Within PBE+D3, CaTiSiO5 (#15) is found to have a unit cell volume (Z = 4) of 369.6 Å³.
AcSbSe (#129) was studied in r²SCAN, where its unit cell volume (6 atoms) equals 184.3 Å³.
TlSnGe2Br8 (P-1) was studied in r2SCAN+rVV10, where its unit cell volume (Z = 1) equals 397.9 Å³.
Within r2SCAN+rVV10, Zn3CoTe5 (#4) is found to have a unit cell volume (72 atoms) of 1902 Å³.
Within r2SCAN+rVV10, Fr2LiBiI6 (Fm-3m) is found to have a unit cell volume (40 atoms) of 1723 Å³.
HoZrPt6 (#225) was studied in r²SCAN, where its unit cell volume equals 529.9 Å³ and its number of atoms in the cell equals 32.
Within vdW-DF-cx, InP (#187) is found to have a unit cell volume of 43.68 Å³ and a number of formula units Z of 1.
Within r²SCAN, Nb6GaBi (Pm-3) is found to have a unit cell volume (8 atoms) of 146.2 Å³.
NaCaAlGeO5 (P21) was studied in r²SCAN, where its unit cell volume (Z = 2) equals 209.5 Å³ and its volume per atom equals 11.64 Å³.
zincblende ZnO was studied in BLYP, where its unit cell volume (8 atoms) equals 102.1 Å³.
Within GFN1-xTB (tight binding), Rh is found to have a unit cell volume of 56.89 Å³, a number of atoms in the cell of 4 and a volume per atom of 14.22 Å³.
Sr6Rh2Pt (#162) was studied in r²SCAN, where its unit cell volume equals 325.1 Å³ and its number of atoms in the cell equals 9.
double perovskite Sr2MgWO6 (#87) was studied in SevenNet-0 (machine-learned potential), where its unit cell volume equals 257.9 Å³ and its number of formula units Z equals 2.
Nb11Fe (#71) was studied in PBEsol, where its unit cell volume equals 404.2 Å³ and its number of atoms in the cell equals 24.
Within rVV10, Nb2CSSe (P3m1) is found to have a unit cell volume (Z = 1) of 85.67 Å³ and a volume per atom of 17.13 Å³.
Ti2CuAl (#38) was studied in PBEsol, where its unit cell volume equals 121.5 Å³ and its number of formula units Z equals 2.